Calculated properties

We ran DFT (r2SCAN) on Ca₄O₃ (#147) (remark: the magnetic order is undecided) and found that its site magnetic moment (max.) is 0.06 μ_B, its volume magnetization μ0M is 0.02 T and its magnitude of the spin polarization at the Fermi level is 2 %.
When Br₂Ca₃O₄Te (#38) is calculated with r2SCAN shifted to the HSE06 gap, the long-wavelength limit of the optical refractive index n∞ is 1.89, the high-frequency relative permittivity is 3.56, the 589 nm refractive index is 1.92, the static electronic birefringence is 0.109, the double refraction for 589 nm light is 0.117 and the Abbe number is 34.
When Ba₂F₆Mg (#164) is calculated with DFT (r2SCAN), the average on-site harmonic force constant for barium is 102 N/m, the average on-site harmonic force constant for magnesium is 212 N/m and the average on-site harmonic force constant for fluorine is 84 N/m.
We ran r2SCAN+rVV10 on NpRbTe₃Zn (#63) and found that its principal component of the electric field gradient at the rubidium site is 0.132 ×10²¹ V/m², its asymmetry parameter η of the Rb EFG tensor is 0.22, its magnitude of CQ(Rb) is 0.425 MHz, its position of the highest-frequency peak in the rubidium NQR spectrum is 0.214 MHz, its principal component of the electric field gradient at the zinc site is -3.18 ×10²¹ V/m² and its asymmetry parameter η of the Zn EFG tensor is 0.48.